Calculated properties

1. AgCuIn₂Te₂Se₂ (C2), p-type transport: r2SCAN + SOC (remark: The undoped crystal's own electrons and holes change the coefficient by 10 μV/K or more up to 10¹⁸ per cm³ at 300 K, up to 10¹⁹ at 600 K and up to 10²⁰ at 900 K, and the second set's often at heavier doping and lower temperature too. Those values, of which some even have their sign reversed, hang on the gap, and on giving electrons and holes the same relaxation time. r2SCAN usually makes a gap too narrow. HSE06 gives these bands a gap of 0.65 eV) S (300 K, doping 1e+18 cm⁻³) 351 μV K⁻¹, S (300 K, doping 1e+19 cm⁻³) 265 μV K⁻¹, S (300 K, doping 1e+20 cm⁻³) 120 μV K⁻¹, S (300 K, doping 1e+21 cm⁻³) 47 μV K⁻¹
2. CuAtO₃(OH) (Pnma): r2SCAN+U 1s-projected electron count per H site in the occupied bands 0.3, band center ε_1s − E_VBM of occupied H states -6.36 eV
3. Cd3BeS4 (P-43m), at 600 K: DFT-r2SCAN lattice heat conductivity 3.3 W/m·K, lattice thermal conductivity κ_pure of isotopically pure material 3.4 W/m·K, phonon thermal conductivity for a grain size of 100 nm 2.0 W/m·K, lattice thermal diffusivity (D_lat) 1.8 mm²/s, C_V/V 1.81 MJ/(m³ K), heat-capacity-weighted mean anharmonic linewidth relative to frequency (%) 3.5
4. In2Al2P3Sb (Pmm2): DFT-PBEsol min. optical phonon freq. at Γ (imag. as negative) 43.80 cm^-1, directionally averaged lattice thermal conductivity κ_L at 300 K 14.01 W/m·K, isotropic average of the lattice thermal conductivity tensor at 300 K in the absence of isotopic disorder 14.08 W/m·K